First-principles data

Ga$_{3}$AlN$_{4}$ [Pm, no. 6] by r²SCAN -> Frohlich binding (hole) 135 meV, Frohlich binding (electron) 49 meV
Zr$_{2}$TiO$_{6}$ [P4$_{2}$/mnm, no. 136] by r²SCAN -> Frohlich binding (hole) 266 meV, Frohlich binding (electron) 351 meV